Computed values

CaHfO3 (P4/mbm, tetragonal)
functional: r²SCAN
calculated lowest direct bandgap including spin-orbit interaction: 4.07 eV

C10H8AuCl2N3O3 (C2/c, monoclinic)
functional: r2SCAN+rVV10
calculated lowest direct bandgap including spin-orbit interaction: 1.34 eV